Computed values

## Ca2As [I4/mmm, no. 139]
r²SCAN+rVV10 results
volume: 27 Å³ per atom

## TaBe2 [Fd-3m]
GGA-PBE results
calculated band gap: 0.0 eV

## Cs2CdSe2 [Ibam, no. 72]
r²SCAN+rVV10 results
magnetic moment: 0.0 μB per atom

## Cu2Cr2Ti3Se8 [P-3m1, no. 164]
r²SCAN+rVV10 results
largest atomic moment: 3.44 μB
magnetisation: 0.40 T
size of the spin polarisation at Fermi level: 100 %
lead of parallel spins over the best other order: 8 meV per magnetic atom

## Ra2BiTe [C2/m, no. 12]
r²SCAN+rVV10 results
formation energy: -1.4 eV per atom

## AlCu3 [Pmmm, no. 47], at the lattice parameters of NiCu3
RPBE results
remark: doubtful
mean Fermi velocity: 9.838 10⁵ m/s

## Rb3BaHTe2 [I4mm]
r²SCAN results
magnetic moment: 0.0 μB per atom

## Bi2S3, 2D slab, bilayer, parallel stacking, S above subsurface S
PBEsol+D3(BJ) results
electron affinity: 5.2 eV